DFT results

Q: What does r2SCAN+rVV10 give for ThRbTe2Cl in P21/m, no. 11?
A: The volume is 40.1 Å³ per atom.